First-principles data

crystal; symmetry; method; result
Ca₂₃ZnTi₄O₃₂; Cmmm; PBE0; "unit-cell volume 1652 Å³; number of formula units Z 2; volume per atom 13.77 Å³"
W₃B; Cmcm; DFT (r2SCAN); "unit cell volume (Z = 4) 213.0 Å³; volume per atom 13.31 Å³"
Li₅Fe₂N₄; I222; DFT (r2SCAN); "unit cell volume (Z = 2) 210.5 Å³; volume per atom 9.570 Å³"
rutile HfO₂; -; DFT (r2SCAN); "volume of the unit cell 75.36 Å³; number of formula units Z 2"
ordered Mg₀.₄Zn₀.₆O; I4̄m2; DFT (LDA); cell volume V (20 atoms) 232.0 Å³
Ni₂SbTe₂; P6₃/mmc; DFT (r2SCAN); unit cell volume (10 atoms) 217.3 Å³
TaGaAs; P4/nmm; DFT (LDA); "volume of the conventional unit cell 97.55 Å³; number of formula units Z 2; volume per atom 16.26 Å³"
CdCu₆In; P6̄m2; optB86b-vdW; "unit-cell volume 111.2 Å³; number of atoms in the cell 8"
CsEuMgTe₃; Cmcm; r2SCAN+rVV10; unit cell volume (24 atoms) 925.0 Å³
TiCo2In; Fm-3m; DFT (PBEsol); "volume of the conventional unit cell 214.9 Å³; number of atoms in the cell 16"
Sr₅Ca₂; C2/m; PET-OMAD-S (machine-learned potential); unit cell volume (Z = 2) 677.0 Å³
K₂NaLaF₆; I4/m; BLYP+D3; "unit cell volume 369.1 Å³; number of formula units Z 2"
zinc blende NbN; -; DFT (PBE); unit cell volume (8 atoms) 107.9 Å³
Cu₂ZnO₄; Fd3̄m; hybrid DFT (HSE06); "unit-cell volume 564.5 Å³; number of atoms in the cell 56; volume per atom 10.08 Å³"
ordered W₀.₂₅Mo₀.₇₅N; C2/m; DFT (PBEsol); "unit cell volume 157.5 Å³; number of atoms in the cell 16"
V2Al; Cmcm; AM05; "cell volume V 164.4 Å³; number of formula units Z 4"
TaSbO₅; C2/c; DFT (r2SCAN); "cell volume V 340.5 Å³; number of atoms in the cell 28"
V₂CrNi₆; C2/m; DFT (r2SCAN); "unit-cell volume 201.8 Å³; number of formula units Z 2"
KAgZnS₂; P3m1; DFT (r2SCAN); unit-cell volume (Z = 1) 113.6 Å³
Co₃Ni₂Rh; Amm2; r2SCAN+rVV10; "cell volume V 134.0 Å³; number of atoms in the cell 12"
GaAl₂SI₅; P1̄; DFT (r2SCAN); "unit cell volume 869.8 Å³; number of formula units Z 2; volume per atom 48.32 Å³"
FeNi; Pm3̄m; MEAM (force field); "volume of the unit cell 23.23 Å³; number of atoms in the cell 2"
Zn₂SSe; Cm; PET-OMAD-S (machine-learned potential); "unit cell volume 332.1 Å³; number of formula units Z 4"
CaMg₃La₂Ir₄; C222; N12; cell volume (Z = 2) 421.8 Å³
Cu4La3SbO4S2Se2; I4mm; DFT (r2SCAN); "unit cell volume 546.0 Å³; number of formula units Z 2"
mu-Ta₇Fe₆; -; PET-OMat-S (machine-learned potential); cell volume V (hexagonal axes, Z = 3) 568.8 Å³
Sc₅Mg₂₄; I4̄3m; DFT (r2SCAN); "conventional cell volume 1329 Å³; number of formula units Z 2; volume per atom 22.92 Å³"
CuAu-ordered InGaSb₂; -; DFT (PBEsol); "conventional cell volume 126.2 Å³; number of formula units Z 1; volume per atom 31.54 Å³"
Cr2Se3; P-31c; DFT (r2SCAN); "unit cell volume 409.4 Å³; number of formula units Z 4; volume per atom 20.47 Å³"
CuTaF₆; R3̄; DFT (r2SCAN); "cell volume V (hexagonal axes) 335.8 Å³; number of formula units Z 3; volume per atom 13.99 Å³"
WIr₂Si₂; P3̄m1; r2SCAN+rVV10; "volume of the conventional unit cell (5 atoms) 73.88 Å³; volume per atom 14.78 Å³"
Cu₂Pd₂In₃Sn; Pmm2; DFT (PBEsol); "unit-cell volume 142.1 Å³; number of formula units Z 1; volume per atom 17.76 Å³"